DFT results

PdHBr4 in C2/c by r2SCAN+rVV10 => Pd 4d partial density of states at the Fermi level per eV per Pd atom 0.52, H 1s partial density of states at the Fermi level per eV per H atom 0.001, Br 4p partial density of states at the Fermi level per eV per Br atom 0.28
VAuSrTe3 in P2_1/m by r2SCAN+rVV10 => Sr 4d partial density of states at the Fermi level per eV per Sr atom 0.11, Au 5d partial density of states at the Fermi level per eV per Au atom 0.16, V 3d partial density of states at the Fermi level per eV per V atom 1.87, Te 5s partial density of states at the Fermi level per eV per Te atom 0.006, Te 5p partial density of states at the Fermi level per eV per Te atom 0.40
IrSr3Ba in P2_1 by r2SCAN+rVV10 => Ba 5d partial density of states at the Fermi level per eV per Ba atom 0.67, Sr 4d partial density of states at the Fermi level per eV per Sr atom 0.50, Ir 5d partial density of states at the Fermi level per eV per Ir atom 0.13
Th2Ni17-type Fe17Lu2 by DFT (r2SCAN) => Lu 5d partial density of states at the Fermi level per eV per Lu atom 0.45, Lu 4f partial density of states at the Fermi level per eV per Lu atom 0.005, Fe 3d partial density of states at the Fermi level per eV per Fe atom 0.44
Mn2Fe in Cmcm by DFT (r2SCAN) => Mn 3d partial density of states at the Fermi level per eV per Mn atom 0.34, Fe 3d partial density of states at the Fermi level per eV per Fe atom 0.37
GaNbFe2 in P4/mmm by DFT (r2SCAN) => Fe 3d partial density of states at the Fermi level per eV per Fe atom 0.35, Nb 4d partial density of states at the Fermi level per eV per Nb atom 0.37, Ga 4s partial density of states at the Fermi level per eV per Ga atom 0.009, Ga 4p partial density of states at the Fermi level per eV per Ga atom 0.079
NiAgCa2N2 in Pmmm by DFT (r2SCAN) => Ag 4d partial density of states at the Fermi level per eV per Ag atom 0.014, Ca 3d partial density of states at the Fermi level per eV per Ca atom 0.071, Ni 3d partial density of states at the Fermi level per eV per Ni atom 0.62, N 2p partial density of states at the Fermi level per eV per N atom 0.19
Cu4MgCa2Si3 in P-4m2 by DFT (r2SCAN) => Ca 3d partial density of states at the Fermi level per eV per Ca atom 0.43, Cu 3d partial density of states at the Fermi level per eV per Cu atom 0.12, Si 3p partial density of states at the Fermi level per eV per Si atom 0.50
BaSr3Al8 in R3m by DFT (r2SCAN) => Ba 5d partial density of states at the Fermi level per eV per Ba atom 0.49, Sr 4d partial density of states at the Fermi level per eV per Sr atom 0.45, Al 3p partial density of states at the Fermi level per eV per Al atom 0.39
Zn2Sc in Imma by DFT (r2SCAN) => Sc 3d partial density of states at the Fermi level per eV per Sc atom 1.00, Zn 3d partial density of states at the Fermi level per eV per Zn atom 0.012
La2Pt2In in Cmmm by DFT (r2SCAN) => La 5d partial density of states at the Fermi level per eV per La atom 0.80, La 4f partial density of states at the Fermi level per eV per La atom 0.078, Pt 5d partial density of states at the Fermi level per eV per Pt atom 0.14, In 5s partial density of states at the Fermi level per eV per In atom 0.027, In 5p partial density of states at the Fermi level per eV per In atom 0.57
Sn3CuY2 in Fmmm by DFT (r2SCAN) => Y 4d partial density of states at the Fermi level per eV per Y atom 0.62, Cu 3d partial density of states at the Fermi level per eV per Cu atom 0.060, Sn 5s partial density of states at the Fermi level per eV per Sn atom 0.022, Sn 5p partial density of states at the Fermi level per eV per Sn atom 0.14
MnAl in I41/amd by DFT (r2SCAN) => Mn 3d partial density of states at the Fermi level per eV per Mn atom 0.45, Al 3p partial density of states at the Fermi level per eV per Al atom 0.20
AlZnAgCa in F-43m by DFT (r2SCAN) => Ca 3d partial density of states at the Fermi level per eV per Ca atom 0.47, Ag 4d partial density of states at the Fermi level per eV per Ag atom 0.048, Zn 3d partial density of states at the Fermi level per eV per Zn atom 0.007, Al 3p partial density of states at the Fermi level per eV per Al atom 0.45
HgPd in P2_13 by DFT (r2SCAN) => Pd 4d partial density of states at the Fermi level per eV per Pd atom 0.26, Hg 5d partial density of states at the Fermi level per eV per Hg atom 0.019
TaMnSe4 in P2/m by r2SCAN+rVV10 => Mn 3d partial density of states at the Fermi level per eV per Mn atom 0.31, Ta 5d partial density of states at the Fermi level per eV per Ta atom 0.62, Se 4p partial density of states at the Fermi level per eV per Se atom 0.24